Calculated properties

Crystal & Space group & Functional & r2SCAN Reuss-averaged bulk modulus at room temperature [GPa] \\
\hline
ZrBeSi & I41md & r2SCAN, Reuss's bound at 300 K & 138.2 \\